DFT results

r2SCAN+rVV10 run on Cs₂Cd₇Te₈ (C222, #21) finished: magnetic moment per atom = 0.00 Bohr magnetons per atom